CsK2Np3S8 (space group Pc, monoclinic) by r2SCAN+rVV10 → magnetisation 0.21 T
SrCu(OH)4·H2O (space group P2/c, monoclinic) by r2SCAN+U → magnetisation 0.093 T
Cl2CuF2K2 (space group Cmce, orthorhombic) by r2SCAN → magnetisation 0.083 T
CaEu2O6Te (space group R-3, rhombohedral) by r2SCAN → magnetisation 1.17 T
AtNiO6Tl (space group P312, trigonal) by r2SCAN+U → magnetisation 0.20 T, spin polarisation at Fermi level 86 %
W2CrMn3 (space group R-3m) by r2SCAN → magnetisation 0.75 T, spin polarisation at Fermi level -31 %
Co2FeNNi (space group P4/mmm, tetragonal) by r2SCAN → magnetisation 1.51 T, spin polarisation at Fermi level -67 %
CeO4Ta (space group I41/a, tetragonal) by r2SCAN+U → magnetisation 0.14 T